First-principles data

We ran r2SCAN+rVV10 on ThPb2Si2O8 in R-3m and found that its density is 8.06 g/cm³, its energy above competing phases is 67 meV/atom and its cohesive energy is 6.22 eV/atom.